vanadium fluoride (VF4) (P21/c), start: r²SCAN by G0W0 from r2SCAN => fundamental gap from single-shot GW on top of r²SCAN 3.96 eV, smallest direct QP gap between same-spin bands from single-shot GW on r2SCAN 3.99 eV, spin splitting of the conduction band edge (r2SCAN+G0W0) 0.00 eV, spin splitting ΔE_VBM (G₀W₀/r²SCAN) 0.00 eV
intermetallic W2Ru3 (I4/mmm) by DFT (PBEsol) => electronic density of states near the Fermi level (within about 0.2 eV) 0.890 states/eV per atom